compound  symmetry  functional  result
Sr2Zn2AsP2  C2/m  r²SCAN  cell volume V (Z = 4) 634.5 Å³
ordered Hf0.375Ti0.625N  P2/m  r²SCAN  cell volume V 165.4 Å³; number of atoms in the cell 16
TiSiC2  Pmm2  r²SCAN  cell volume V 45.16 Å³; number of formula units Z 1
KZnLaH6  P3m1  r²SCAN  cell volume V 100.9 Å³; number of atoms in the cell 9; volume per atom 11.21 Å³
ZnSnO3  Amm2  PBEsol  cell volume V (10 atoms) 166.4 Å³
Ba2BiNbO6  R-3  MS1  cell volume V (hexagonal axes) 476.7 Å³; number of atoms in the cell 30; volume per atom 15.89 Å³
NbIO6  P312  r2SCAN+D4  cell volume V 119.0 Å³; number of formula units Z 1; volume per atom 14.87 Å³
NaCuZrSe3  Cmcm  SevenNet-0 (machine-learned potential)  cell volume V 542.1 Å³; number of atoms in the cell 24
Li3Zn  I4/mmm  PBEsol  cell volume V (Z = 2) 127.4 Å³; volume per atom 15.92 Å³
Co21NiPt2  Immm  SevenNet-l3i5 (machine-learned potential)  cell volume V (Z = 2) 544.6 Å³
HfZr2O3  P-62m  r²SCAN  cell volume V (Z = 2) 152.4 Å³
Ba2Sc2S5  Ima2  PBEsol  cell volume V 956.0 Å³; number of formula units Z 4
InGa5Sb6  R3  PBEsol  cell volume V (hexagonal axes) 1061 Å³; number of atoms in the cell 36; volume per atom 29.46 Å³
rock-salt ScSe  Fm-3m  r2SCAN+rVV10  cell volume V (8 atoms) 161.0 Å³; volume per atom 20.12 Å³
face-centered cubic Ta  -  r²SCAN  cell volume V 74.93 Å³; number of atoms in the cell 4
TiNi3  Fmmm  r²SCAN  cell volume V 183.3 Å³; number of formula units Z 4
K2Pt3Se4  Fmmm  r2SCAN+rVV10  cell volume V 911.9 Å³; number of atoms in the cell 36
Sc2In2N3  P-4m2  r²SCAN  cell volume V 1125 Å³; number of atoms in the cell 77; volume per atom 14.61 Å³
VRh4Zn2Ge  P4/mmm  r²SCAN  cell volume V (Z = 1) 107.6 Å³; volume per atom 13.45 Å³
BaAuGe  P-6m2  r²SCAN  cell volume V (Z = 1) 84.75 Å³
Gd2FeC4  Ibam  PBE+U  cell volume V 376.6 Å³; number of formula units Z 4
Mg2Pd5  C2/m  r²SCAN  cell volume V (14 atoms) 215.0 Å³; volume per atom 15.36 Å³
Al2PSb  R3m  PET-OMAD-S+D3(BJ) (machine-learned potential)  cell volume V (hexagonal axes) 570.2 Å³; number of formula units Z 6
CsBaCO3F  P-6m2  SevenNet-l3i5 (machine-learned potential)  cell volume V (7 atoms) 144.6 Å³
Ti2MoNi  P4/mmm  r²SCAN  cell volume V 58.29 Å³; number of atoms in the cell 4; volume per atom 14.57 Å³
K2CaPbSb2  Ibam  r2SCAN+rVV10  cell volume V (24 atoms) 910.3 Å³
AgLi3H8N4  I-4  PET-MAD-S 1.6 (machine-learned potential)  cell volume V (Z = 2) 277.7 Å³
Ta3O7F  Cmmm  HSE06  cell volume V 264.2 Å³; number of atoms in the cell 22
LaHf3  P-6m2  HSE06  cell volume V 101.9 Å³; number of atoms in the cell 4; volume per atom 25.47 Å³
Pt3Cu  I4/mmm  r²SCAN  cell volume V 115.6 Å³; number of atoms in the cell 8; volume per atom 14.45 Å³
VO(AsO4)  P21/c  r²SCAN  cell volume V (Z = 4) 340.5 Å³
Sc4Cu4Al4InSn3  Immm  r²SCAN  cell volume V (32 atoms) 568.7 Å³; volume per atom 17.77 Å³